First-principles data

Task: estimate the DFT (r2SCAN) result for La3Ir2Ga2 (Pbcm).
Answer: unit cell volume (28 atoms) 659.7 Å³